Crystal	Space group	Theory	Result
Cd2AgZn	Fm-3m	r²SCAN	unit cell volume (Z = 4) 292.0 Å³
Al3B5As8	Pm	rev-vdW-DF2	unit cell volume (16 atoms) 272.8 Å³
trigonal Y2Hg9Ge4F24	P-3	r2SCAN+D4	unit cell volume 642.7 Å³; number of atoms in the cell 39
tetragonal GeZrO4	P-4m2	TPSS	unit cell volume 64.56 Å³; number of formula units Z 1
PtAu	P-6m2	r2SCAN+rVV10	unit cell volume 32.30 Å³; number of atoms in the cell 2
monoclinic ZnBe3I4Br4	C2	r2SCAN+rVV10	unit cell volume 761.5 Å³; number of atoms in the cell 24
tetragonal MgIn6As4Se4	P-42m	r2SCAN+rVV10	unit cell volume 422.7 Å³; number of formula units Z 1
YNbSn	P4/nmm	rev-vdW-DF2	unit cell volume (Z = 2) 142.0 Å³
hexagonal Er3CuGeS7	P63	r²SCAN	unit cell volume (Z = 2) 480.2 Å³
tetragonal SiGe5N8	I-4	GGA-PBEsol	unit cell volume 307.6 Å³; number of formula units Z 2
trigonal NbSi2C3	P3m1	GGA-PBEsol	unit cell volume (12 atoms) 138.7 Å³; volume per atom 11.56 Å³
trigonal HfZrCO	P3m1	SevenNet-l3i5 (machine-learned potential)	unit cell volume 51.00 Å³; number of formula units Z 1
monoclinic LiGaBr4	P21/c	r2SCAN+rVV10	unit cell volume 669.4 Å³; number of atoms in the cell 24; volume per atom 27.89 Å³
triclinic C3S2Cl4	P-1	r2SCAN+D4	unit cell volume 394.9 Å³; number of formula units Z 2
AlB2-type UB2	-	GGA-PBE	unit cell volume 33.09 Å³; number of atoms in the cell 3
trigonal AlMoCl6	P-31m	r2SCAN+rVV10	unit cell volume 361.4 Å³; number of formula units Z 2; volume per atom 22.59 Å³